## AuBe5-type ZrNi5
GGA-PBE results
volume of the unit cell (24 atoms): 301.4 Å³

## trigonal HgPbS [#156]
r2SCAN meta-GGA results
remark: doubtful: it relaxed to a cell whose proportions differ from the given one's by over 8%
volume of the unit cell (Z = 1): 88.01 Å³

## YPd9Au2 [P4/mmm]
r2SCAN meta-GGA results
volume of the unit cell: 193.1 Å³
number of atoms in the cell: 12

## CsScCdI6 [P312]
HSE06 hybrid DFT results
volume of the unit cell: 442.5 Å³
number of formula units Z: 1
volume per atom: 49.17 Å³

## Ni4MnCu3 [I4/mmm]
GGA-PBE results
volume of the unit cell (Z = 2): 184.4 Å³

## VCo3Be2 [Cmcm]
r2SCAN meta-GGA results
volume of the unit cell (24 atoms): 229.4 Å³

## trigonal boron monoselenide [#164]
rev-vdW-DF2 results
volume of the unit cell: 66.04 Å³
number of formula units Z: 2

## rhombohedral Nb4Cr [#166]
r2SCAN+rVV10 results
volume of the unit cell (hexagonal axes, Z = 3): 248.3 Å³

## NbWS4 [Cm]
GFN1-xTB (tight binding) results
volume of the unit cell: 196.0 Å³
number of atoms in the cell: 12
volume per atom: 16.33 Å³

## orthorhombic YAuOS [#67]
HSE06 hybrid DFT results
volume of the unit cell (Z = 4): 282.3 Å³

## MgSnF6 [Fm-3m]
r2SCAN0 results
volume of the unit cell: 479.0 Å³
number of atoms in the cell: 32
volume per atom: 14.97 Å³

## orthorhombic W2TiVS8 [#25]
PBE+D3(BJ) results
volume of the unit cell (12 atoms): 208.3 Å³